IrSr2C [#71] | r²SCAN+rVV10 | unit cell volume (8 atoms) 234.1 Å³
CoY4Te [#160] | DFT (r2SCAN) | unit cell volume (hexagonal axes, 72 atoms) 1950 Å³
CaAgCuCl4 [Cm] | DFT (r2SCAN) | unit cell volume 333.5 Å³ | number of formula units Z 2
Ge3C [#164] | HSE12s | unit cell volume 135.8 Å³ | number of atoms in the cell 8
ordered PtSi0.75Ge1.25 [#215] | hybrid DFT (HSE06) | unit cell volume 206.3 Å³ | number of atoms in the cell 12
LiGeSbTe3 [#44] | DFT (r2SCAN) | unit cell volume (12 atoms) 337.6 Å³
Ni2CeSb2 [#129] | DFT (r2SCAN) | unit cell volume (Z = 2) 198.8 Å³
12R-FeBaO3 | r²SCAN+U | unit cell volume (hexagonal axes, 60 atoms) 784.8 Å³ | volume per atom 13.08 Å³
Ru4WZrSc2 [#166] | DFT (r2SCAN) | unit cell volume (hexagonal axes, Z = 3) 385.2 Å³
ordered Mg0.5Cd0.5Te0.75Se0.25 [#5] | r²SCAN+rVV10 | unit cell volume (16 atoms) 516.2 Å³
InTlCuAgTe4 [#82] | BEEF-vdW | unit cell volume 557.9 Å³ | number of formula units Z 2
WC-type ZrSe [P-6m2] | PET-OMat-S (machine-learned potential) | unit cell volume 40.45 Å³ | number of formula units Z 1